compound  space group  system  method  remark  result  expt.
Hf2Ge  I4/mcm  -1% uniaxial strain along [110]  OFR2  -  density of states within about 0.2 eV of the Fermi level 0.372 states/eV per atom; energy relative to the unstrained cell 1.568 meV/atom; uniaxial stress, positive in tension -2.291 GPa  -
Zn2MnSbO6  P1  -  r²SCAN+U  -  largest spin moment within a sphere 3.35 μB  -
YRu2Si2  I4/mmm  -  r²SCAN  -  electron phonon coupling lambda 0.29; three lowest branches share of lambda 31 %; superconducting temperature 0.00 K; superconducting temperature anisotropic 0.00 K; Sommerfeld coefficient with phonon enhancement 6.2 mJ/(K² mol of formula units); states of both spins at Fermi level 0.41 per eV per atom  -
YCoRh  Imma  -  r²SCAN  -  formation energy -0.49 eV per atom  -
Hf4FeRh3  P4/mmm  -  r²SCAN  -  volume 16.9 Å³ per atom  -
ordered Ge0.5Si0.5S2  I-4, #82  Dy at the Ge position, at the chemical potential limit most favorable to the defect  r²SCAN with HSE06 band edges  further charges may be stable  formation energy with Fermi level at valence band top (charge +3) -0.14 eV; formation energy with Fermi level at valence band top (charge +2) 1.11 eV; formation energy with Fermi level at valence band top (charge +1) 2.02 eV; formation energy with Fermi level at valence band top (charge 0) 2.70 eV; formation energy with Fermi level at valence band top (charge -1) 3.61 eV  -
zero-dimensional perovskite Cs4SnBr6  -  -  r²SCAN+rVV10  -  nearest neighbours (Sn–Br) 3.00 Å; nearest neighbours (Cs–Br) 3.54 Å  -
SnO2  C2/m  -  LDA  -  calculated smallest direct gap 0.869 eV  SnO2 (rutile, P42/mnm): band gap 3.7 eV
neptunium(III) bromide (NpBr3)  P63/m  -  HSE06  -  calculated band gap 3.64 eV  -
Mg4PtAl3Cr4S16  P2/m  -  HSE06  -  calculated band gap 0.71 eV  -
VO(PO4)  P42/mbc  -  r²SCAN with spin–orbit coupling  -  r2SCAN gap with the coupling 2.12 eV  -
a-Al0.86Hf0.14Ox  -  -  r²SCAN  a learned potential made the glass  static dielectric constant 9.921  -